Calculated properties

Task: estimate the r²SCAN+rVV10 result for a sheet of Ni2BiS in Pmma (2 layers).
Answer: cleavage energy 0.51 J/m2

Task: estimate the r²SCAN+D3(BJ)-ATM result for a freestanding sheet of NbMoS2Se2 in Cm, No. 8 (1L).
Answer: cleavage energy 0.37 J/m2

Q: What does HSE06+D3 give for a sheet of Hf2S3Se in Pm (2 layers)?
A: The cleavage energy is 0.25 J/m2.

Task: estimate the r²SCAN+rVV10 result for a freestanding sheet of SnMoSe4 in Cm, No. 8 (2 layers thick).
Answer: cleavage energy 0.38 J/m2

Task: estimate the DFT-LDA result for a sheet of GaAlSeS in P-3m1 (2 layers).
Answer: cleavage energy 0.17 J/m2

Q: What does r²SCAN+D3(BJ) give for a freestanding sheet of MoVS4 in Cm, No. 8 (2 layers thick)?
A: The cleavage energy is 0.53 J/m2.

Q: What does r²SCAN+D3(BJ) give for a sheet of MoSSe in Pmmn (4 layers)?
A: The cleavage energy is 0.47 J/m2.

Task: estimate the r²SCAN+D3(BJ) result for a freestanding sheet of TiMo2S5Se in Cm, No. 8 (2 layers thick).
Answer: cleavage energy 0.49 J/m2